Simulation summary

According to GGA-PBE, MoSi4W (Cmmm, no. 65) has a unit cell volume of 163.6 Å³ and a number of formula units Z of 2. According to revPBE+D3, InKSe2 (C2/c, no. 15) (remark: it relaxed far from the starting structure) has a unit cell volume of 1953 Å³, a number of formula units Z of 16 and a volume per atom of 30.52 Å³. At the r²SCAN level, BCsH2O3 (Cmm2, no. 35) shows a volume of the unit cell of 200.8 Å³, a number of formula units Z of 2 and a volume per atom of 14.34 Å³. At the r²SCAN level, GeO8SiTi2 (C2, no. 5) shows a unit-cell volume of 484.5 Å³, a number of formula units Z of 2 and a volume per atom of 20.19 Å³. According to GGA-PBEsol, Bi5S4Se (Immm, no. 71) has a conventional cell volume of 498.6 Å³ and a number of formula units Z of 2. At the PET-OMat-S+D3(BJ) (machine-learned potential) level, Al2GaNP2 (P3m1, no. 156) shows a volume of the unit cell of 100.7 Å³ and a number of formula units Z of 1. According to r²SCAN, SrZnSbH (P4/nmm) has a unit cell volume of 171.8 Å³, a number of formula units Z of 2 and a volume per atom of 21.48 Å³. At the HSE level, La24Al7TiO48 (Cm) shows a cell volume V of 2488 Å³ and a number of formula units Z of 2. At the B3LYP level, Hg7Mg8O16Sn (C2/m, no. 12) shows a volume of the unit cell (Z = 2) of 892.2 Å³. At the r²SCAN level, CdHg3O6Zn2 (P3m1, no. 156) shows a cell volume V (12 atoms) of 183.5 Å³ and a volume per atom of 15.29 Å³. According to r²SCAN, Co (Fm-3m) has a unit cell volume (4 atoms) of 43.36 Å³. At the r2SCAN+rVV10 level, MgMn3Te4 (Pmma) shows a conventional cell volume (16 atoms) of 393.8 Å³.